Crystal  Symmetry  Case  Method  Remark  Result
Zn₂TiSnO₆  R3  on the lattice of Zn2HfSnO6  hybrid DFT (HSE06)  -  calculated VBM–CBM gap 4.2 eV
gamma-trititanium pentoxide  -  phosphorus incorporated on the oxygen sublattice (P_{O}) (site 1 of 3), 1 in 20  DFT (r2SCAN)  -  a-axis length 10.07 Å; b-axis lattice constant 5.147 Å; unit-cell edge length c 7.377 Å; avg. dopant–NN distance (4 neighbors) 2.290 Å; volumetric strain based on volume per atom 3.978 %
ZrTi5N4  C2/m  -  DFT (r2SCAN)  -  absorptive part of the interband relative permittivity at 0.5 eV 53; absorptive part of the interband relative permittivity at 0.75 eV 40; absorptive part of the interband relative permittivity at 1 eV 35; absorptive part of the interband relative permittivity at 1.25 eV 34; absorptive part of the interband relative permittivity at 1.5 eV 27; absorptive part of the interband relative permittivity at 2 eV 18
Gd2Ir3Al9  Cmcm  -  DFT (r2SCAN)  -  absolute value of the spin moment μS at the Gd site (SOC included) 7.10 μ_B
YInSe₃  R3m  -  r2SCAN+rVV10  -  Pugh's ductility index (B/G) 1.93; longitudinal sound velocity 3.44 km s⁻¹; speed of sound (transverse waves) 1.90 km s⁻¹; Debye velocity 2.12 km s⁻¹; Debye temperature TD 206 K; κL,min 0.43 W/m·K
Ga₂GeSe  I4̄2d  germanium-site vacancy (V_{Ge})  hybrid DFT (HSE06)  further charges may be stable  transition level (2+/0) above Ev 0.29 eV; transition level (2+/0) below Ec 0.91 eV; transition level (0/2-) above Ev 0.73 eV; transition level (0/2-) below Ec 0.47 eV
MnV₂O₅  Cmcm  at 600 K  r2SCAN+U  -  lattice thermal conductivity κL 4.9 W/m·K; lattice thermal conductivity without isotope scattering 4.9 W/m·K; lattice thermal conductivity including grain-boundary scattering (100 nm grains) 3.7 W/m·K; lattice thermal diffusivity αL 1.4 mm²/s; volumetric heat capacity at constant volume 3.35 MJ/(m³ K); heat-capacity-weighted relative anharmonic linewidth (% of phonon frequency) 5.4
TiFeRuSi  F4̄3m  arsenic incorporated on the silicon sublattice (As_{Si})  hybrid DFT (HSE06)  -  donor level (+/0) above Ev 0.84 eV; donor level (+/0) below Ec 0.54 eV